Simulation summary

Calculations on Ag2 Nb1 O6 Ru1 (R3) with DFT (r2SCAN) yield a unit cell volume (hexagonal axes, Z = 3) of 391.8 Å³.